Calculated properties

formula; space group; theory; net magnetic moment [μB per formula unit]
Hf1 Mo1 O6 Ta2; R3, #146; MS-PBEl; 0.00